r2SCAN gives Bi₆LiMn₆ in P6̄2m, no. 189 a unit cell volume (13 atoms) of 301.5 Å³.

PBEsol gives Al₃As₂InNP in Pmm2, no. 25 a unit cell volume of 158.7 Å³ and a number of formula units Z of 1.

PBE+D3(BJ) gives STeW in R3m, no. 160 a unit cell volume (hexagonal axes) of 183.1 Å³ and a number of atoms in the cell of 9.

r²SCAN+rVV10 gives Cd₃S₂Te₂Zn in R3m, no. 160 a unit cell volume (hexagonal axes) of 672.2 Å³ and a number of atoms in the cell of 24.

r2SCAN gives Ge₃La₃Sc in C2, no. 5 a unit cell volume of 763.6 Å³, a number of formula units Z of 4 and a volume per atom of 27.27 Å³.

LDA predicts that CdO₆SnTi₂ in R3, no. 146 has a unit cell volume (hexagonal axes) of 362.0 Å³ and a number of formula units Z of 3.

PET-OMat-S (machine-learned potential) predicts that 211 MAX phase AlCNb₂ has a unit cell volume of 118.6 Å³ and a number of atoms in the cell of 8.

rev-vdW-DF2 predicts that Bi₄S₃ in C2/m, no. 12 has a unit cell volume (14 atoms) of 396.9 Å³ and a volume per atom of 28.35 Å³.

r²SCAN+D3(BJ) predicts that S₂Se₄SnZr₂ in Cm, no. 8 has a unit cell volume (Z = 2) of 444.5 Å³.

PET-OMat-S (machine-learned potential) gives bcc elemental barium a unit cell volume of 127.7 Å³ and a number of atoms in the cell of 2.

r²SCAN+U predicts that O'3-sodium nickel dioxide has a unit cell volume of 78.08 Å³ and a number of atoms in the cell of 8.

r²SCAN+U+rVV10 predicts that Br₅Fe₃O₂ in C2/m, no. 12 has a unit cell volume of 1102 Å³ and a number of atoms in the cell of 40.

r2SCAN predicts that YGa in Cmcm has a unit cell volume of 191.2 Å³, a number of atoms in the cell of 8 and a volume per atom of 23.90 Å³.

vdW-DF2 predicts that GaAl2NP2 in Imm2 has a unit cell volume of 216.4 Å³, a number of atoms in the cell of 12 and a volume per atom of 18.03 Å³.

PET-MAD-S 1.6 (machine-learned potential) gives AlF₄In in C2/c, no. 15 a unit cell volume of 318.9 Å³ and a number of formula units Z of 4.

r2SCAN gives Ag₂CaIn in Fm3̄m, no. 225 a unit cell volume (Z = 4) of 343.5 Å³ and a volume per atom of 21.47 Å³.

r²SCAN+rVV10 gives AgAl₂SbTe₂ in I4̄m2, no. 119 a unit cell volume (Z = 2) of 359.6 Å³.

r2SCAN gives CdF₆ScTl in Imma, no. 74 a unit cell volume of 669.2 Å³ and a number of atoms in the cell of 36.

PET-OMAD-S (machine-learned potential) predicts that Cd2Sn2PSb3 in C2 has a unit cell volume of 505.0 Å³ and a number of atoms in the cell of 16.

BEEF-vdW gives FKO₄SZn in C2/c, no. 15 a unit cell volume of 452.9 Å³ and a number of atoms in the cell of 32.

HSE06 gives BiHf₂Sb₂Sn in Cm, no. 8 a unit cell volume (Z = 4) of 583.4 Å³ and a volume per atom of 24.31 Å³.

r2SCAN predicts that C₂SiTi in P6₃mc, no. 186 has a unit cell volume (8 atoms) of 93.55 Å³.

r2SCAN gives Au₁₄InSb in Amm2, no. 38 a unit cell volume (32 atoms) of 587.5 Å³.

PBE gives In₂Se₂Te₂Zn in C2, no. 5 a unit cell volume (Z = 2) of 450.5 Å³.

r2SCAN gives TiOI2 in Cmc21 a unit cell volume of 726.1 Å³ and a number of atoms in the cell of 16.

PBEsol predicts that IrNi4 in I4/m has a unit cell volume (Z = 2) of 111.3 Å³.

PBE predicts that BST 50/50 in Cm, no. 8 has a unit cell volume of 260.6 Å³ and a number of atoms in the cell of 20.

LDA gives PbSi₅ in C2/m, no. 12 a unit cell volume of 541.5 Å³ and a number of formula units Z of 4.

PBEsol gives Ti2Pt2Cu2InAl in P-4m2 a unit cell volume (8 atoms) of 118.6 Å³.

SevenNet-0 (machine-learned potential) predicts that Cs2LiAgCl4 in P4mm has a unit cell volume (Z = 1) of 251.6 Å³.

r2SCAN gives Ge3P4 in I-42m a unit cell volume (14 atoms) of 288.5 Å³.

r2SCAN gives Ba₃Pd₂Sr₂ in C2/m, no. 12 a unit cell volume (14 atoms) of 592.1 Å³.